Computed values

## trigonal Nb3CrC2N2 (P3m1), antiferromagnetic order between adjacent (10-10) planes
r2SCAN meta-GGA results
remark: doubtful: it includes the strain energy of another functional's geometry
energy relative to the FM-initialized state: 68.76 meV per Cr atom